r2SCAN+D3(BJ) predicts that Ti3ZrS3Se5 (#8) (4 GPa) has a longest S bond length in the first coordination shell of 2.499 Å and a relative change in volume ΔV/V_0 of -8.247 %.